First-principles data

DFT (r2SCAN) gives tetragonal CaPdIn$_{5}$ (P4/mmm, No. 123) an electric field gradient V$_{zz}$ at Ca of 0.28 ×10²¹ V/m², a η of the EFG at Ca of 0.00, a size of the Ca NMR quadrupolar coupling C$_{Q}$ of 0.274 MHz, a highest Ca NQR frequency of 0.059 MHz, an electric field gradient V$_{zz}$ at Pd of -0.35 ×10²¹ V/m² and a η of the EFG at Pd of 0.00.

r2SCAN+U gives cubic Mn-I boracite (Mn$_{3}$B$_{7}$O$_{13}$I) an electric field gradient V$_{zz}$ at Mn of 9.33 ×10²¹ V/m², a η of the EFG at Mn of 0.00, a size of the Mn NMR quadrupolar coupling C$_{Q}$ of 74.5 MHz, a highest Mn NQR frequency of 22.3 MHz, an electric field gradient V$_{zz}$ at I of -0.47 ×10²¹ V/m² and a η of the EFG at I of 0.00.

DFT (r2SCAN) predicts that orthorhombic Pd$_{3}$Cu$_{2}$B (Cmmm, No. 65) has an electric field gradient V$_{zz}$ at Cu of 1.00 ×10²¹ V/m², a η of the EFG at Cu of 0.59, a size of the Cu NMR quadrupolar coupling C$_{Q}$ of 5.32 MHz, a highest Cu NQR frequency of 2.81 MHz, an electric field gradient V$_{zz}$ at B of -0.41 ×10²¹ V/m² and a η of the EFG at B of 0.78.

DFT (r2SCAN) predicts that monoclinic Cs$_{2}$IrH$_{4}$F$_{10}$ (P2$_{1}$/c, No. 14) has an electric field gradient V$_{zz}$ at Cs of 2.74 ×10²¹ V/m², a η of the EFG at Cs of 0.05, a size of the Cs NMR quadrupolar coupling C$_{Q}$ of 0.227 MHz and a highest Cs NQR frequency of 0.049 MHz.